Calculated properties

1. orthorhombic ZnGeAsP [No. 24]: r2SCAN magnetic moment 0.00 μB per formula unit
2. monoclinic Na₂BaMn₆O₁₄ [No. 5]: PBE+U (remark: another spin order may be lower) magnetic moment 18.01 μB per formula unit
3. triclinic PtGa₁₅Sn₈O₃₂ [No. 1]: r2SCAN (remark: the magnetic order is undecided) magnetic moment 1.00 μB per formula unit
4. MnAs [P63/mmc]: PBE net moment 2.60 μB/formula unit
5. trigonal Si₂O(BO₃)₂ [No. 150]: r2SCAN net magnetic moment 0.00 μB per formula unit
6. trigonal MgZnO₂ [No. 156]: HSE06 magnetic moment 0.00 μB per formula unit
7. Mg2FeWO6 [P1]: r2SCAN+U magnetic moment 0.00 μB per formula unit
8. tetragonal Na₂GaH₅ [No. 122]: r2SCAN magnetic moment per formula unit 0.00 μB
9. rhombohedral BaNb(BO₃)₂ [No. 148]: r2SCAN total magnetic moment 0.00 μB per formula unit
10. rhombohedral cesium nonachlorodibismuthate [No. 166]: r2SCAN+rVV10 net moment 0.00 μB per formula unit
11. Co3Pd2Ge3 [P3m1]: optB88-vdW (remark: another spin order may be lower) magnetic moment 1.94 μB per formula unit
12. monoclinic Mg₂NbN₃ [No. 14]: HSE06 total spin moment 0.00 μB per formula unit
13. cubic Mn₂FeSi [No. 216]: PBEsol+SOC (remark: not the ground state; doubtful) magnetic moment 2.01 μB per formula unit
14. Na3MnNbO5 [P-1]: r2SCAN+U total magnetic moment per formula unit 0.00 μB
15. rhombohedral EuIrCuZn [No. 160]: PBEsol (remark: another spin order may be lower) total spin moment 6.87 μB per formula unit
16. monoclinic K₅Pb₃AuI₁₂ [No. 6]: r2SCAN net magnetic moment per formula unit 0.00 μB
17. trigonal cesium hexafluorogermanate [No. 164]: HSE06 net moment 0.00 μB/formula unit
18. hexagonal NaCd₂ [No. 191]: r2SCAN+rVV10 magnetic moment per formula unit 0.00 μB
19. inverse Heusler Fe₂CoGa: PBE+D3 net magnetic moment 5.05 μB/formula unit
20. BaZr2CAs2 [P4/mmm]: r2SCAN magnetic moment 0.00 μB/formula unit
21. Rb3InO3 [P21/c]: r2SCAN total magnetic moment 0.00 μB per formula unit
22. orthorhombic Mn₃Co₄Ni₅ [No. 25]: LDA (remark: another spin order may be lower) net magnetic moment 10.54 μB per formula unit
23. monoclinic TlSe₂Cl₆ [No. 15]: r2SCAN+rVV10 net moment 1.00 μB per formula unit
24. rhombohedral La₂OS [No. 166]: r2SCAN total spin moment 0.00 μB/formula unit